According to r2SCAN + SOC, electrons in rhabdophane-type lanthanum orthophosphate (remark: The electrons are so heavy that they may hop rather than move in bands, which the calculation assumes) has a maximum S²σ/τ at 300 K of 0.87 ×10¹⁰ W/(m K² s), a maximum S²σ/τ at 600 K of 0.75 ×10¹⁰ W/(m K² s) and a maximum S²σ/τ at 900 K of 0.65 ×10¹⁰ W/(m K² s).